compound	symmetry	theory	cell volume per atom [Å³/atom]
tetragonal TaMo4C	#123	r2SCAN meta-GGA	14.5